DFT results

Compound, Space group, Case, Functional, Remark, "Tr(κph)/3 at T = 300 K from the phonon Boltzmann equation at the r2SCAN+U level, with one atomic species assigned a different mass [W/mK]", "κL along the highest-κL direction with one element's mass modified (BTE, r²SCAN+U, 300 K) [W/mK]", "κ_lat along the lowest-conductivity axis (T = 300 K, BTE, r²SCAN+U, mass of one atomic species changed) [W/mK]", max/min anisotropy of κ_lat at 300 K from the r2SCAN+U phonon BTE with mass substitution on one element, "Average isotopically pure lattice thermal conductivity at 300 K (BTE, r2SCAN+U, atomic mass of one element modified) [W/mK]", "a-axis phonon thermal conductivity κph at T = 300 K (Boltzmann transport, r2SCAN with Hubbard U, one element's mass artificially changed) [W/mK]"
La2MnTiO6, P21/c, "temperature: 300, grain: 20, mass of: La, mass: 40.0", "Boltzmann equation in r2SCAN+U, with La's mass set to 40", without scattering by spins, 4.61, 5.25, 3.79, 1.39, 4.61, 4.86